Calculated properties

Crystal  Space group  System  experiment  Theory  Result
tetragonal Ir1 Ni1 Pt1  P4mm  -  -  r²SCAN  net magnetic moment μ 0.00 Bohr magnetons per atom
orthorhombic Co4 Pt1  Immm  -  -  PBEsol  isotropic aggregate V_P 5.638 km s⁻¹; v_t (polycrystal) 3.018 km s⁻¹; Debye temperature from elastic constants 444.7 K
defect chalcopyrite ZnGa2Te4  I-4  Zn vacancy  -  r2SCAN+rVV10 with HSE06 band edges  no. of unpaired e⁻ (charge 0) 2; no. of unpaired e⁻ (charge -1) 1; no. of unpaired e⁻ (charge -2) 0.00
orthorhombic Ag1 B1 Zr1  Cmcm  -  -  r²SCAN  n(Zr 4d) per atom summed over filled states 3.0; occupied Zr 4d band centre relative to E_F -2.57 eV; n(Ag 4d) per atom summed over filled states 9.7; occupied Ag 4d band centre relative to E_F -5.33 eV; n(B 2p) per atom summed over filled states 2.6; occupied B 2p band centre relative to E_F -3.73 eV
tetragonal Bi1 Ce1 N2 Np1  I4mm  Mössbauer signal from 237Np nuclei  -  r²SCAN  Np isomer shift δ (vs. NpAl2) -12 mm/s
tetragonal Al1 Cu1 Ni1 Zn1  P4mm  -  -  r²SCAN  Ni 3d projected DOS at the Fermi level (states/eV per Ni atom) 0.48; Cu 3d projected DOS at the Fermi level (states/eV per Cu atom) 0.074; Zn 3d projected DOS at the Fermi level (states/eV per Zn atom) 0.009; Al 3p projected DOS at the Fermi level (states/eV per Al atom) 0.27
orthorhombic Co3 Ni1  Pmmn  -  -  r²SCAN  Ni atomic magnetic moment μ(Ni) 0.71 μB
Cu2CdSiSe4  Pmn21  -  -  r2SCAN+rVV10  maximum acousto-optic figure of merit M_2 for longitudinal waves 20.42 10⁻¹⁵ s³/kg; highest value of the Brillouin figure n⁷p²/(ρv) 121 10⁻⁹ m² s/kg; pressure coefficient of the mean refractive index -5.62 10⁻³ per GPa; stress-optical constant C_max 34.75 per TPa
monoclinic Ca1 Cr1 O3  C2/c  -  -  r2SCAN+U  volume per atom 10.5 Å3/atom
rhombohedral Hf4 La1 Se8  R-3m  -  -  r2SCAN+rVV10  G-modulus 33.9 GPa; Young's modulus 84.0 GPa; Poisson's ratio ν 0.24; volumetric mass density 7.27 g/cm³; modulus of hydrostatic compression 51.6 GPa; universal anisotropy index A^U 1.2
orthorhombic Co2 Sn1 Zr6  Immm  -  -  r²SCAN  saturation magnetization 0.12 T; spin polarization at E_F 32 %
monoclinic Ca2 In1 O6 Ru1  P2_1/c  at 600 K  -  r²SCAN  frequency at which the normalised accumulated lattice thermal conductivity for 100 nm crystallites reaches 50% 79 cm^-1; frequency at which the normalised accumulated lattice thermal conductivity for 100 nm crystallites reaches 90% 246 cm^-1
cubic lithium gallium nitride  Ia-3  -  band gap = 4.15 eV (cubic)  r²SCAN  calculated band gap 3.07 eV
In0.65Sc0.35TaO4  P2/c  randomly mixed alloy  -  r²SCAN  mean first-shell distance R for In–O pairs 2.17 angstrom; mean first-shell distance R for Sc–O pairs 2.13 angstrom
trigonal K2 O7 Si2 Sn2  P-3m1  at 300 K  -  r²SCAN  frequency at which the normalised accumulated lattice thermal conductivity for 100 nm crystallites reaches 50% 73 cm^-1; frequency at which the normalised accumulated lattice thermal conductivity for 100 nm crystallites reaches 90% 180 cm^-1
monoclinic dysprosium(III) oxide  -  -  -  r²SCAN  frequency of the strongest IR mode 288 cm^-1; intensity of the strongest IR band 867 km/mol; sum of infrared (IR) band intensities 3999 km/mol; highest LO frequency of the IR-active modes 632 cm^-1